Q: What does DFT-r2SCAN give for AuCuSe (Cmcm)?
A: The unit-cell volume is 243.4 Å³ and the number of atoms in the cell is 12.

Q: What does DFT-PBEsol give for InTe (indium monotelluride) (Pnnm)?
A: The unit cell volume is 232.3 Å³, the number of atoms in the cell is 8 and the volume per atom is 29.04 Å³.

Q: What does PET-OMat-S (machine-learned potential) give for In2GaAsSb2 (Cm)?
A: The unit cell volume (Z = 2) is 383.1 Å³ and the volume per atom is 31.92 Å³.

Task: estimate the DFT (LDA) result for VIr3 (P63/mmc).
Answer: cell volume V (Z = 2) 107.9 Å³ and volume per atom 13.49 Å³

Q: What does DFT-PBEsol give for MgZnSiAl2 (I4mm)?
A: The volume of the conventional unit cell (10 atoms) is 175.8 Å³ and the volume per atom is 17.58 Å³.

Q: What does DFT-PBEsol give for Pb3TaHf2O9 (P-3m1)?
A: The unit cell volume (15 atoms) is 205.0 Å³ and the volume per atom is 13.67 Å³.

Task: estimate the PBE0 result for Sr24Ca7MgO32 (R3m).
Answer: volume of the unit cell (hexagonal axes, Z = 3) 3141 Å³ and volume per atom 16.36 Å³

Task: estimate the MACE-MPA-0 (machine-learned potential) result for Fe2Co4InAl (R-3m).
Answer: conventional cell volume (hexagonal axes) 300.3 Å³ and number of formula units Z 3

Task: estimate the PET-OMAD-S (machine-learned potential) result for Sc6AlGaSi4 (C2/m).
Answer: conventional cell volume 439.0 Å³, number of formula units Z 2 and volume per atom 18.29 Å³

Task: estimate the r²SCAN+U result for MnIn(PO4)2 (C2/m).
Answer: unit cell volume 275.3 Å³ and number of formula units Z 2

Q: What does DFT-PBE give for Ga8P2As3Sb3 (P3m1)?
A: The unit-cell volume (16 atoms) is 404.5 Å³.

Q: What does WC give for K3AgH4 (Imm2)?
A: The unit cell volume (Z = 2) is 304.8 Å³.